First-principles data

ScInN2 (space group R-3m), -2.25% uniaxial strain along [0001] by GGA-PBEsol -> static k value 40.7
K2Zn(SeO3)2 (space group R-3m, #166) by r²SCAN+rVV10 -> static k value 8.8